DFT results

Crystal	Symmetry	Case	Theory	Remark	Result
tetragonal Zr8W	I4/mmm, #139	-	vdW-DF-cx	doubtful: it includes the strain energy of another functional's geometry	formation enthalpy 0.09 eV/atom
tetragonal Cd4SnS5	I4/mmm, #139	-	HSE06 hybrid DFT	-	average DOS within approximately ±0.2 eV of the Fermi level 0.060 states/eV per atom
tetragonal BaMgGe(001)	P4/nmm, #129	top layer Ba, then Ge	r2SCAN meta-GGA	-	E_surf 0.29 J m-2
Sc4CuAu2Zn	R-3m	-	r2SCAN meta-GGA	-	shear modulus 44.5 GPa; tensile modulus 117 GPa; Poisson coefficient 0.31; volumetric mass density 7.85 g/cm3; bulk modulus B 103 GPa; universal anisotropic index 0.64
tetragonal Ca2Cu3AgP4	P-4m2, #115	-	r2SCAN meta-GGA	-	average volume per atom 16.6 Å³/atom
trigonal MnTiTe2	P-3m1, #164	-	r2SCAN+rVV10	-	volumetric mass density 6.04 g/cm3; decomposition energy (negative if stable) 263 meV/atom; energy of cohesion 3.78 eV/atom; electronic density of states at the Fermi level N(E_F) 0.54 per eV per atom
trigonal Ba3Bi2	P-3m1, #164	-	r2SCAN+rVV10 shifted to the HSE06 gap	-	n_o(589 nm) 3.73; n_c(589 nm) 3.26
orthorhombic calcium selenogallate (CaGa2Se4)	Fddd, #70	interstitial H	r2SCAN with HSE06 band edges	-	(+/-) thermodynamic transition level above the valence band edge 1.82 eV; (+/-) thermodynamic transition level below the conduction band edge 1.21 eV
hexagonal niobium monosulfide (NbS)	P-6m2, #187	-	r2SCAN meta-GGA	-	T_c (μ* = 0.10) 5.9 K; T_c (μ* = 0.16) 2.5 K
monoclinic YRhF7	P2_1/c, #14	-	r2SCAN meta-GGA	-	m*_DOS (electrons) 40 m_e; effective DOS N_c (T = 300 K) 6.3e+21 per cm³; energy distance to the next-lowest conduction band with the same spin orientation 0.00 eV; m_h 22 m_e; m_h* (DOS) 16 m_e; hole effective density of states (Nv) at 300 K 1.7e+21 per cm³
orthorhombic Ga5P3Se3	Pmm2, #25	substitutional Mn on the Ga site, site 2g at 0 0.34 0.01	r2SCAN with HSE06 band edges	-	no-phonon line energy for electron trapping by the defect in charge state 0 1.08 eV; reorganisation energy λ for electron capture by a centre of charge 0 0.22 eV; mean phonon energy of the q → q − 1 electron-capture transition with q = 0 23 meV; luminescence peak if a centre of charge 0 captures an electron radiatively 0.86 eV
P4/mmm SrNb4O6(001) on F-43m HoNiSb(100)	-	-	r2SCAN+rVV10	-	minimum interfacial distance 1.87 Å; interfacial dipole energy -0.71 eV
La2NiPdC	P4/mmm	-	r2SCAN meta-GGA	-	average volume per atom 20.5 Å³/atom
cubic Cs4PbNp3O12	Im-3m, #229	-	r2SCAN meta-GGA	-	average volume per atom 17.4 Å³/atom
tetragonal BaSr3Ti4O12(001)	P4/mmm, #123	top layer TiO2, then SrO, TiO2, SrO, TiO2 and SrO, from the bulk band edges	r2SCAN meta-GGA	-	VBM depth below vacuum 6.52 eV
tetragonal MgMnTe2	P-4m2, #115	-	r2SCAN+rVV10	-	EFG V_zz (Mg) -0.119 ×10²¹ V/m²; asymmetry parameter of the electric field gradient at Mg 0.00; magnitude of e²qQ/h at the Mg site 0.573 MHz; highest pure quadrupole resonance frequency of magnesium 0.172 MHz; EFG V_zz (Mn) 0.31 ×10²¹ V/m²; asymmetry parameter of the electric field gradient at Mn 0.00